First-principles data

We ran DFT (r2SCAN) on Mg5Pt6Al (Immm) and found that its unit cell volume (Z = 2) is 365.1 Å³.
When In3ICl2 (C2/m) is calculated with r²SCAN+rVV10, the unit cell volume is 745.7 Å³ and the number of atoms in the cell is 24.
When Ba2PdHfO5 (P4/mmm) is calculated with hybrid DFT (HSE06), the unit cell volume (9 atoms) is 137.4 Å³ and the volume per atom is 15.27 Å³.
When cubic GaP is calculated with rSCAN, the unit cell volume (8 atoms) is 164.3 Å³.
We ran r²SCAN+rVV10 on EuCl4 (C2/m) and found that its unit cell volume (Z = 4) is 641.2 Å³.
When Fe2CO (R-3m) is calculated with DFT (LDA), the unit cell volume (hexagonal axes) is 98.60 Å³ and the number of formula units Z is 3.
We ran r²SCAN+rVV10 on BaCaGeS4 (P21/m) and found that its unit cell volume (Z = 2) is 351.8 Å³ and its volume per atom is 25.13 Å³.
When Ag3SF2 (C2/m) is calculated with DFT (PBEsol), the unit cell volume (12 atoms) is 187.2 Å³ and the volume per atom is 15.60 Å³.
We ran MS-B86bl on Ga5As4Bi (Imm2) and found that its unit cell volume is 498.1 Å³ and its number of atoms in the cell is 20.
We ran r²SCAN+rVV10 on TlMoCl4 (P-1) and found that its unit cell volume (Z = 2) is 292.1 Å³.
We ran DFT (PBEsol) on Hg2SSe (P1) and found that its unit cell volume (8 atoms) is 217.9 Å³.
When GaInAs2 (F-43m) is calculated with MACE-MPA-0 (machine-learned potential), the unit cell volume is 1717 Å³ and the number of formula units Z is 16.
When RaPbSO6 (P312) is calculated with r²SCAN+rVV10, the unit cell volume is 135.7 Å³, the number of formula units Z is 1 and the volume per atom is 15.08 Å³.
We ran MACE-MPA-0 (machine-learned potential) on Ta6Nb (R-3) and found that its unit cell volume (hexagonal axes, Z = 3) is 384.8 Å³ and its volume per atom is 18.32 Å³.
We ran DFT (r2SCAN) on BaPaNbO6 (P-6c2) and found that its unit cell volume (18 atoms) is 310.1 Å³.
When Gd2Ru3Fe3Si4 (P2/m) is calculated with PET-OMat-S (machine-learned potential), the unit cell volume (12 atoms) is 183.6 Å³.